Crystal, Space group, Case, Method, AMSET-predicted Seebeck coefficient α at nh = 10¹⁹ cm⁻³ and T = 300 K [μV K⁻¹]
GeP2, Pnma, "temperature: 300, bands: hse06, carriers: holes, doping: 19", "AMSET without the carriers' screening of phonons (r2SCAN's bands fitted to HSE06's, with spin-orbit coupling)", 401
tetragonal beryllium monoxide (BeO), P4_2/mnm, "temperature: 300, bands: hse06, carriers: holes, doping: 19", "AMSET (r2SCAN's bands fitted to HSE06's, with spin-orbit coupling)", 464